Simulation summary

We ran HSE06 on Al4P2AsSb (Amm2) and found that its computed lowest direct bandgap is 1.302 eV.
When Sb-121 Moessbauer spectrometry of Sc4SbTe4 (#12) is calculated with r2SCAN+rVV10, the chemical isomer shift of antimony with respect to InSb is 1.50 mm/s, the Sb Mössbauer quadrupole coupling constant e²qQ is -0.05 mm/s, the principal component of the electric field gradient at the antimony site is 0.113 ×10²¹ V/m² and the asymmetry parameter of the electric field gradient at Sb is 0.22.
When FePo2 (#164) is calculated with r2SCAN+rVV10, the D_calc is 9.56 g/cc, the E_hull (compound itself excluded from the hull) is 165 meV per atom, the cohesion energy is 3.11 eV per atom and the N(EF) is 0.76 per eV per atom.
When Sr2CuRhO6 (#87) is calculated with r2SCAN, the Sr RMS displacement per axis at 0 K is 0.042 Å, the Cu RMS displacement per axis at 0 K is 0.039 Å, the Rh RMS displacement per axis at 0 K is 0.031 Å and the O RMS displacement per axis at 0 K is 0.062 Å.
We ran r2SCAN+rVV10 on Sr2ZnBiN (#11) and found that its Zn–N nearest-neighbor distance is 1.89 Å, its Sr–N nearest-neighbor distance is 2.46 Å and its Zn–Bi nearest-neighbor distance is 2.67 Å.
When Fe3Ni (#225) is calculated with r2SCAN, the iron 3d occupation number per atom is 6.7, the occupied Fe 3d band centre relative to EF is -2.99 eV, the nickel 3d occupation number per atom is 8.7 and the occupied Ni 3d band centre relative to EF is -3.21 eV.
We ran r2SCAN on La2Pd3CuGa4 (P-4m2) and found that its copper 3d occupation number per atom is 9.7, its occupied Cu 3d band centre relative to EF is -3.14 eV, its gallium 4s occupation number per atom is 1.2, its occupied Ga 4s band centre relative to EF is -6.49 eV, its gallium 4p occupation number per atom is 2.1 and its occupied Ga 4p band centre relative to EF is -2.57 eV.
We ran r2SCAN on Sm2MnGa6 (#225) and found that its Sm RMS displacement per axis at 0 K is 0.034 Å, its Mn RMS displacement per axis at 0 K is 0.043 Å and its Ga RMS displacement per axis at 0 K is 0.043 Å.